Computed values

BaNiSn₂Ge (I4mm, #107) | r²SCAN | R at λ = 450 nm 54 % | R at λ = 550 nm 57 % | R at λ = 633 nm 59 % | R at λ = 650 nm 59 %
La₂PtAu₃Sn₄ (P4̄m2, #115) | r²SCAN | R at λ = 450 nm 50 % | R at λ = 550 nm 54 % | R at λ = 633 nm 55 % | R at λ = 650 nm 56 %
Sr₂Au₇Ge (P4̄m2, #115) | r²SCAN | R at λ = 450 nm 44 % | R at λ = 550 nm 53 % | R at λ = 633 nm 63 % | R at λ = 650 nm 63 %
Ba₂Mg₄In₃Sn (P4̄m2, #115) | r²SCAN | R at λ = 450 nm 54 % | R at λ = 550 nm 50 % | R at λ = 633 nm 51 % | R at λ = 650 nm 52 %